Computed values

Q: What does r²SCAN, quasi-harmonic to first order, at constant pressure, with the electrons' part, if any give for LiNbO3-type ZnSnO3 in R3c?
A: The heat capacity at constant pressure at 300 K (r2SCAN) is 98.5 J/(mol K).

Q: What does r²SCAN give for CaCo4Sb12 in Im-3?
A: The ΔE_hull is 56 meV per atom, the E_coh is 3.23 eV atom⁻¹, the DOS at the Fermi level is 0.39 per eV per atom, the unenhanced Sommerfeld coefficient γ is 15.6 mJ/(mol K²), the D_calc is 7.53 g cm⁻³ and the formation energy E_f calculated with spin–orbit coupling (SOC) is -0.192 eV atom⁻¹.

Q: What does r²SCAN give for Cu3Sn with Au on 15 of 30 Cu sites and In on 2 of 10 Sn sites (remark: it fails the test of stability)?
A: The reaction volume change ΔV/V0 (elements → compound) is -5.29 %, the formation enthalpy is -0.0436 eV/atom and the ΔE vs. competing phases is 0.080 eV/atom.

Task: estimate the PBEsol+DMFT at 600 K with a fixed double counting result for Hf4MoC4 in I4/m.
Answer: magnetic-ion character at the poorer band edge in DMFT, set to 0 if gapless or if a wide band determines the gap 0.00 % and electronic heat capacity coefficient by DMFT 9.36 mJ/(mol K²)